Crystal  Symmetry  Functional  Result
Mg2(PO4)(OH)·3H2O  P21/c  DFT-r2SCAN  minimum H–O interatomic distance 0.96 Å; minimum P–O interatomic distance 1.54 Å; minimum Mg–O interatomic distance 2.04 Å
Tl$_2$HI$_2$  C2/m  r2SCAN+rVV10  smallest hydrogen–hydrogen separation d$_{min}$ 0.75 Å; minimum Tl–H interatomic distance 3.06 Å; minimum Tl–I interatomic distance 3.29 Å
Bi$_2$PtTe  R$\bar{3}$m  r2SCAN+rVV10  minimum Pt–Bi interatomic distance 2.82 Å; minimum Bi–Te interatomic distance 3.24 Å
Ga$_9$Ni$_3$Sc$_2$  C2/c  DFT-r2SCAN  minimum Ni–Ga interatomic distance 2.44 Å; minimum Sc–Ga interatomic distance 2.88 Å